- Mn2CrTi2O8 (P1): r2SCAN+U volume of the unit cell 272.7 Å³, number of atoms in the cell 26
- ZnGaNO (Pmc21): PET-OMat-S (machine-learned potential) volume of the unit cell 97.12 Å³, number of atoms in the cell 8
- TlNiSb2 (P-4m2): revPBE volume of the unit cell 124.7 Å³, number of atoms in the cell 4
- TaVF7 (Cmcm): r2SCAN+U volume of the unit cell 497.5 Å³, number of formula units Z 4
- Zr2CO (R-3m): HISS+SOC volume of the unit cell (hexagonal axes) 149.1 Å³, number of atoms in the cell 12
- Na2Ag3Sb5Te10 (C2/m): r²SCAN volume of the unit cell (40 atoms) 1189 Å³
- CuHgInTe3 (Cm): r²SCAN volume of the unit cell (12 atoms) 383.6 Å³, volume per atom 31.97 Å³
- gallium(III) phosphate (F-43m): GGA-PBEsol volume of the unit cell (Z = 4) 451.4 Å³, volume per atom 18.81 Å³